Simulation summary

formula  symmetry  theory  remark  B_0 [GPa]
Ca3Zn4In2  C2/m  DFT-r2SCAN  -  46
Sc3Zr3TaN8  R-3m  DFT-r2SCAN  -  216
Y₅Si₂Sb  No. 140  DFT-r2SCAN  -  63
ScHfC  No. 59  DFT-r2SCAN  -  117
GeClF₂  No. 140  r2SCAN+rVV10  -  39
Ca₇LaN₃  No. 156  r2SCAN+rVV10  -  36
Sc₇Ni₂Ga  No. 36  DFT-r2SCAN  -  71
Pt₂FePd₅  No. 139  EAM (force field)  -  239
Mg₂PdSn  No. 123  DFT-r2SCAN  -  65
Co₂RhSi₂  No. 127  DFT-r2SCAN  -  238
MgPd₂Al₅  No. 71  DFT-r2SCAN  -  91
Cd₂HgSe₂Te  No. 8  DFT-PBEsol  -  47
Ba3Pt2AuAs3  R32  DFT-HSE06  -  67
Cu₄Pt₃O₈  No. 166  r2SCAN+U  -  134
MnAl  No. 221  DFT-r2SCAN  doubtful: the cell is unstable against strain in DFT  99
Nb3Cr8Al  R3m  DFT-r2SCAN  -  232
ScPdAgZn  F-43m  DFT-r2SCAN  -  116
ZnFeF5·2H2O  Imma  r2SCAN+U  -  63
Tl3WF7  R3m  r2SCAN+U  -  32
Bi₂CoGaO₆  No. 8  r2SCAN+U  -  88
CaMn(SO₄)₂  No. 164  r2SCAN+U  -  80
Ca₂CuZnGeAs  No. 187  DFT-r2SCAN  -  63
C15H12ClN3O  P-1  r2SCAN+rVV10  -  14
KGd₂AgS₄  No. 63  DFT-r2SCAN  -  51